Calculated properties

compound  symmetry  system  experiment  theory  remark  result
hexagonal Al5O8  P63mc, No. 186  -  -  r2SCAN meta-GGA  -  density 3.67 g/cm³
La-Ti-O glass (cation ratio La:Ti = 51:49)  -  -  -  r2SCAN+rVV10  a learned potential made the glass  density 5.262 g/cm³; Young's modulus 93.514 GPa; mean coordination of the cations 6.302; mean bond length 2.260 Å; formation energy -3.605 eV/atom
amorphous In5Se55Te40  -  -  -  r2SCAN+rVV10  a learned potential made the glass  density 5.098 g/cm³; Young's modulus 16.919 GPa; mean coordination 2.300; mean bond length 2.610 Å; formation energy 0.028 eV/atom
orthorhombic SrAg2Ta2O7  Immm, No. 71  -  -  r2SCAN meta-GGA  -  density 7.75 g/cm³
monoclinic Fe3ZnSb8  P2/m, No. 10  -  -  r2SCAN meta-GGA  -  density 7.61 g/cm³; energy above competing phases 114 meV/atom; cohesive energy 2.90 eV/atom; states at Fermi level 0.33 per eV per atom
tetragonal CaAlSb  I4/mmm, No. 139  -  -  r2SCAN meta-GGA  -  density 4.121 g/cm³; mean distance to the nearest neighbour 3.078 Å; lattice constant a 4.445 Å; lattice constant c 15.41 Å; mean distance from the Al site to its 12 nearest neighbours 3.155 Å
CsGdZnTe3  Cmcm  -  density 5.679 g/cm³ (orthorhombic, 153 K, calculated from X-ray cell)  r2SCAN meta-GGA  -  density 5.46 g/cm³; cohesive energy 3.47 eV/atom
tetragonal TiCo4Be3  P4/mmm, No. 123  -  -  r2SCAN meta-GGA  -  density 6.73 g/cm³; energy above competing phases 12 meV/atom; cohesive energy 4.62 eV/atom; states at Fermi level 0.38 per eV per atom
orthorhombic Rb2CdGe  Cmcm, No. 63  -  -  HSE06 hybrid DFT  -  density 3.854 g/cm³; mean distance to the nearest neighbour 3.197 Å; lattice constant a 11.12 Å; lattice constant b 8.373 Å; lattice constant c 6.589 Å; mean distance from the Ge site to its 2 nearest neighbours 2.623 Å
triclinic Rb7GaP8O24  P1, No. 1  -  -  r2SCAN+rVV10  -  density 3.39 g/cm³; energy above competing phases 54 meV/atom; cohesive energy 5.04 eV/atom
rhombohedral Al3VO7  R3m, No. 160  -  -  r2SCAN meta-GGA  -  density 3.37 g/cm³; energy above competing phases 58 meV/atom; cohesive energy 6.22 eV/atom
HgSnSe  Cmme  -  -  r2SCAN+rVV10  -  density 8.30 g/cm³
hexagonal SrNi2Ge  P63/mmc, No. 194  -  -  r2SCAN+rVV10  -  density 6.14 g/cm³; energy above competing phases 5 meV/atom; cohesive energy 4.36 eV/atom; states at Fermi level 0.55 per eV per atom
triclinic Ag16In15NbTe24Se8  P1, No. 1  -  -  r2SCAN+rVV10  -  density 5.90 g/cm³; energy above competing phases 41 meV/atom; cohesive energy 3.14 eV/atom
Co2FeSi glass  -  -  -  r2SCAN meta-GGA  a learned potential made the glass; some cells are partly ordered  density 7.41 g/cm³
hexagonal BiHg3Se4Br  P63mc, No. 186  -  -  r2SCAN+rVV10  -  density 7.88 g/cm³; energy above competing phases 34 meV/atom; cohesive energy 2.24 eV/atom
hexagonal Cs2PtGe3  P63/mcm, No. 193  NSP calculation  -  r2SCAN meta-GGA  -  density 5.63 g/cm³; cohesive energy 3.41 eV/atom
tetragonal Mn6CoRh  P4/mmm, No. 123  -  -  r2SCAN meta-GGA  -  density 7.62 g/cm³
cubic Sn(CO3)2  Pa-3, No. 205  -  -  r2SCAN meta-GGA  -  density 3.70 g/cm³; cohesive energy 5.44 eV/atom
B15.7Si15.2Al10.3O37.6N21.2 glass  -  -  -  r2SCAN+rVV10  a learned potential made the glass  density 2.534 g/cm³; Young's modulus 108.776 GPa; mean coordination of the cations 3.685; mean bond length 1.643 Å; formation energy -2.127 eV/atom
tetragonal Cd4BeTe5  I-4, No. 82  -  -  r2SCAN+rVV10  -  density 5.75 g/cm³; energy above competing phases 11 meV/atom; cohesive energy 2.67 eV/atom
monoclinic WP2Se7  C2, No. 5  -  -  r2SCAN+rVV10  -  density 4.95 g/cm³; energy above competing phases 42 meV/atom; cohesive energy 3.62 eV/atom
tetragonal MnTe  P4/nmm, No. 129  -  MnTe (P63/mmc): cohesive energy 585 kJ/mol (heats of formation); MnTe (hexagonal, P63/mmc): density 6 g/cm³ (298 K)  r2SCAN+rVV10  -  density 5.27 g/cm³; cohesive energy 3.55 eV/atom
amorphous Ge9Se54Te37  -  -  -  r2SCAN+rVV10  a learned potential made the glass  density 4.889 g/cm³; Young's modulus 15.363 GPa; mean coordination 2.303; mean bond length 2.541 Å; formation energy 0.021 eV/atom